{"compound": "In2 S1 Te1", "space_group": "#31", "system": "ε_[001] = -1%, uniaxial", "method": "DFT (PBEsol)", "remark": "doubtful: it relaxed to a cell whose proportions differ from the given one's by over 8%", "lowest optical phonon at the zone centre (negative if imaginary) [cm⁻¹]": 31.70, "mean electronic relative permittivity": 14.43, "long-wavelength refractive index (mean over directions)": 3.799}
{"compound": "Co1 La3 Ni1 O8 Sr1", "space_group": "#6", "method": "r2SCAN+U", "electrons per atom (filled shells, La 5d)": 1.2, "band centre from the valence band top (filled shells, La 5d) [eV]": -2.98, "electrons per atom (filled shells, La 4f)": 0.2, "band centre from the valence band top (filled shells, La 4f) [eV]": -2.13, "electrons per atom (filled shells, Ni 3d)": 8.1, "band centre from the valence band top (filled shells, Ni 3d) [eV]": -3.20}
{"compound": "Ga2 Pd9 Y1", "space_group": "#123", "method": "r2SCAN meta-GGA", "interband ε2 (3 eV)": 12, "interband ε2 (5 eV)": 7.1}
{"compound": "Ca3Al3NbSi2O14", "space_group": "P321", "system": "at 300 K", "method": "r2SCAN meta-GGA", "median free path (heat carriers) [nm]": 1.7, "median speed (heat carriers) [km/s]": 2.1, "median lifetime (heat carriers) [ps]": 0.89}
{"compound": "Ge1 Se5 Y6", "space_group": "#12", "method": "r2SCAN meta-GGA", "formation energy [eV/atom]": -1.93}
{"compound": "Hg1 S3 Zn2", "space_group": "#43", "system": "Hg antisite on the Zn site, 8a site, fractional coordinates 0, 0, 0.5, growth limit where the defect forms most readily", "method": "r2SCAN with HSE06 band edges", "formation energy with Fermi level at valence band top (charge +2) [eV]": 0.77, "formation energy with Fermi level at valence band top (charge 0) [eV]": 0.10}
{"compound": "Na3 Np1 Sb2 Se6", "space_group": "#12", "method": "r2SCAN+rVV10", "nearest neighbours (Sb–Se) [Å]": 2.89, "nearest neighbours (Np–Se) [Å]": 2.93, "nearest neighbours (Na–Se) [Å]": 2.96}
{"compound": "ScS0.733As0.267", "space_group": "Fm-3m", "system": "random alloy", "method": "r2SCAN meta-GGA", "formation energy [eV/atom]": -1.98}
{"compound": "C1 N2 O1 Sr2", "space_group": "#166", "system": "temp. 300 K", "method": "r2SCAN meta-GGA", "median free path (heat carriers) [nm]": 17, "median speed (heat carriers) [km/s]": 2.7, "median lifetime (heat carriers) [ps]": 6.3}
{"compound": "Be(HCO3)2", "space_group": "C2/c", "method": "r2SCAN+rVV10", "formation energy [eV/atom]": -1.60}
{"compound": "amorphous 68.4HfO2·24.3La2O3·7.2Al2O3", "method": "r2SCAN+rVV10", "remark": "a learned potential made the glass; this method failed its lab check; its conductivities tend to be low", "Allen-Feldman thermal conductivity at 300 K [W/(m K)]": 0.761, "thermal diffusivity at 300 K [mm²/s]": 0.330}
{"compound": "Ga1 Ge1 La1 Pd2", "space_group": "#129", "method": "r2SCAN meta-GGA", "width of hyperbolic range [eV]": 0.00, "mean interband ε2 from 800 to 2500 nm": 29}